- P-3m1 CaMg2N2(10-11) covered by Cmcm InPO4(010): r2SCAN+rVV10 with HSE06 band edges valence-band offset (InPO4 minus CaMg2N2) -2.59 eV, conduction-band offset (InPO4 minus CaMg2N2) -1.37 eV
- F-43m AlAs(110) covered by Fd-3m Ge(110): r2SCAN+rVV10 with HSE06 band edges valence-band offset (Ge minus AlAs) 1.30 eV, conduction-band offset (Ge minus AlAs) -0.0115 eV; vs observed: the interface of Ge with AlAs: valence band offset 0.93 eV (Ge's edge is the higher, 300 K), conduction band offset 0.67 eV (AlAs's edge is the higher, average over several interfaces, amorphous or crystalline Ge, photoemission)
- I-42d CuInSe2(101) covered by R-3 ZnPdF6(01-12): r2SCAN+rVV10 with HSE06 band edges valence-band offset (ZnPdF6 minus CuInSe2) -2.93 eV, conduction-band offset (ZnPdF6 minus CuInSe2) 0.226 eV
- R-3 Y6WO12(10-11) covered by F-43m ZnS(110), fit 2: r2SCAN+rVV10 with HSE06 band edges valence-band offset (ZnS minus Y6WO12) 0.929 eV, conduction-band offset (ZnS minus Y6WO12) -0.0835 eV
- Fd-3m Ge(110) covered by F-43m VFeSb(110): r2SCAN+rVV10 with HSE06 band edges valence-band offset (VFeSb minus Ge) -0.316 eV, conduction-band offset (VFeSb minus Ge) 0.458 eV
- R-3 CaSnO3(10-14) on P63/mmc LaSeF(10-12): r2SCAN+rVV10 with HSE06 band edges valence-band offset (CaSnO3 minus LaSeF) -2.71 eV, conduction-band offset (CaSnO3 minus LaSeF) -0.35 eV
- P4/mmm K2PdCl4(111) covered by P4/mmm K2PtCl4(111): r2SCAN+rVV10 with HSE06 band edges valence-band offset (K2PtCl4 minus K2PdCl4) 0.765 eV, conduction-band offset (K2PtCl4 minus K2PdCl4) 0.788 eV
- F-43m GaAs(110) covered by Pnnm InS(010): r2SCAN+rVV10 with HSE06 band edges valence-band offset (InS minus GaAs) -0.562 eV, conduction-band offset (InS minus GaAs) 0.0197 eV
- Pnma YF3(010) on P63/m AcCl3(11-20): r2SCAN+rVV10 with HSE06 band edges valence-band offset (YF3 minus AcCl3) -2.55 eV, conduction-band offset (YF3 minus AcCl3) 1.48 eV
- Fm-3m Mg2Si(111) on Fm-3m BaF2(111): r2SCAN+rVV10 with HSE06 band edges valence-band offset (Mg2Si minus BaF2) 7.28 eV, conduction-band offset (Mg2Si minus BaF2) -1.02 eV
- R-3c LaAlO3(10-14) covered by Cmce BaSiN2(010): r2SCAN+rVV10 with HSE06 band edges valence-band offset (BaSiN2 minus LaAlO3) 4.73 eV, conduction-band offset (BaSiN2 minus LaAlO3) 3.62 eV
- Pnma CuSbS2(001) on F-43m InP(100): r2SCAN+rVV10 with HSE06 band edges valence-band offset (CuSbS2 minus InP) -0.585 eV, conduction-band offset (CuSbS2 minus InP) -0.328 eV